DFT results

Within DFT-r2SCAN, tetragonal AlPt$_{2}$Zr$_{2}$Sb [I-42d] is found to have an electron mass (in the ab plane) of 1.0 m_e and an electron mass (along c) of 1.0 m_e.